First-principles data

compound	symmetry	functional	result
Nb5Mn4Co	No. 123	PBEsol	unit cell volume (Z = 1) 138.8 Å³
FeSnAl	I4mm	r2SCAN	volume of the conventional unit cell 93.03 Å³; number of formula units Z 2
SrMgAg2Zn2	No. 164	r2SCAN	unit cell volume (6 atoms) 130.1 Å³; volume per atom 21.68 Å³
Be2CuGaSe4	No. 121	r2SCAN	volume of the conventional unit cell (Z = 2) 312.3 Å³